Al3Zr5P [P6_3/mcm] | DFT (r2SCAN) | resistivity times mean free path along worst axis: 34.6 ×10⁻¹⁶ Ω m²
LiPN2 [P4_32_12] | r2SCAN shifted to the HSE06 gap | onset of direct absorption at 1 per μm: 5.96 eV | theoretical onset above band gap: 0.12 eV | onset of direct absorption at 10 per μm: 6.97 eV | direct absorption at 589 nm: 0.00 per μm | efficiency of an ideal solar cell 0.5 μm thick by direct absorption: 0.0 %
WV6Ge [Pm-3] | DFT (PBEsol) | phonon-limited resistivity at 300 K: 92.5 μΩ cm
Ni3Hf [R-3m] | HSE06+SOC | undoped Seebeck coefficient with scattering by density of states (300 K): 52 μV/K | undoped Seebeck coefficient with scattering by density of states (600 K): 108 μV/K | undoped Seebeck coefficient with scattering by density of states (900 K): 109 μV/K
Zn2Ni9Zr [R-3m] | DFT (r2SCAN) | nearest neighbours (Ni–Ni): 2.31 Å | nearest neighbours (Ni–Zn): 2.70 Å | nearest neighbours (Zr–Ni): 2.71 Å
Ti3GaN4 [R3m] | DFT (r2SCAN) | formation energy: -1.44 eV per atom
Zr8Y2O19 [P-4m2] | GW (G0W0@r2SCAN) | theoretical least direct gap: 4.02 eV | quasiparticle weight at valence top: 0.77 | quasiparticle weight at conduction bottom: 0.84 | theoretical band gap with spin-orbit coupling: 3.87 eV | theoretical least direct gap with spin-orbit coupling: 4.02 eV; vs lab value: Zr0.8Y0.2O1.9 (alloy, Fm-3m): optical gap = 6.0 eV (direct allowed transition fit; aerosol-assisted CVD film, Tauc plot)
YCm5N6 [C2/m] | hybrid DFT (HSE06) | theoretical gap of one spin: 2.16 eV